{"formula": "alpha′-Ag₃In", "sg": "No. 221", "case": "Nb substituting for Ag, 1 in 24", "xc": "hybrid DFT (HSE06)", "remark": "doubtful", "substitutional energy [eV]": 1.2}